BeCN2 (space group Fdd2, No. 43) by r2SCAN -> volume of the unit cell 305.3 Å³, number of atoms in the cell 32, volume per atom 9.540 Å³
PdPb (space group Pnma) by LDA -> unit-cell volume 162.0 Å³, number of atoms in the cell 8, volume per atom 20.24 Å³
TaWRe2P4 (space group Amm2, No. 38) by PBEsol -> volume of the conventional unit cell (16 atoms) 229.4 Å³
BaZnGe (space group P-6m2, No. 187) by r2SCAN -> cell volume V (Z = 1) 82.47 Å³
Mn3ZnN (space group Pm-3m, No. 221) by r2SCAN (remark: doubtful) -> unit cell volume 61.87 Å³, number of atoms in the cell 5, volume per atom 12.37 Å³
Mn10RhPd33I2 (space group Amm2, No. 38) by r2SCAN -> volume of the conventional unit cell (Z = 2) 1459 Å³, volume per atom 15.86 Å³
As2OS2 (space group C2/m, No. 12) by r2SCAN+D3(BJ) -> cell volume (20 atoms) 377.8 Å³, volume per atom 18.89 Å³
CdTlSbTe (space group R3m, No. 160) by PBEsol -> unit-cell volume (hexagonal axes, Z = 3) 427.1 Å³, volume per atom 35.59 Å³